Computed values

compound  space group  system  method  effective plasma frequency ω$_{p}$ from the DMFT optical spectral weight below 0.5 eV [eV]
vanadium dioxide  P-3m1  double counting: following, bands: r2scan, kelvin: 600, wavelength: 633  r2SCAN+DMFT at 600 K with no U on the anions, paramagnetic, from the conductivity under 0.5 eV  2.38